Calculated properties

3R-RhCuO2 by HSE => calculated lowest direct bandgap 3.04 eV, density 7.07 g/cm³, formation energy with respect to competing phases -79 meV/atom
EuB3H12 (space group Fm-3c) by HSE => calculated band-gap energy 2.63 eV
Ti2Zn2CaO7 (space group Imm2), for T = 300 K by r²SCAN => phonon frequency below which 50% of the heat is carried 70 cm-1, phonon frequency below which 90% of the heat is carried 236 cm-1
ZnMg2Se2S (space group Cmc21), selenium vacancy (V_Se) by r2SCAN with HSE06 band edges => (2+/0) charge transition level above the VBM 1.99 eV, (2+/0) charge transition level below the CBM 1.54 eV, (0/-) charge transition level above the VBM 3.46 eV, (0/-) charge transition level below the CBM 0.08 eV
LiH2I (space group Cmcm) by r2SCAN+rVV10 => energy above the ground-state hull 22 meV/atom, atomization energy per atom 2.60 eV atom⁻¹, density 2.85 g/cm³, formation energy E_f calculated with spin–orbit coupling (SOC) -0.655 eV atom⁻¹
Ga3CuMg3 (space group C2/m) by r²SCAN => C44 28.1 GPa, C55 33.3 GPa, C66 20.5 GPa, C15 2.1 GPa, C25 2.8 GPa, C35 5.1 GPa
Mg2Ge3ZnS6 (space group P2/m), lattice fixed to that of Mg2Cd3ZnS6 by BLYP => near-Fermi-level density of states (DOS, window half-width ≈ 0.4 eV) 0.049 states/eV per atom
Cmcm NiB(010) on I4/mmm Sr4P2O(001) by r2SCAN+rVV10 with HSE06 band edges (remark: this method failed a lab check: a barrier's change between two metals on one substrate) => electron injection barrier 0.58 eV, hole injection barrier 1.32 eV